Crystal; Space group; Theory; Remark; Net magnetic moment [μB per formula unit]
IrPdPt; #129; r2SCAN+rVV10; the magnetic order is undecided; 0.40
La2CdAs4; #8; DFT (r2SCAN); -; 0.00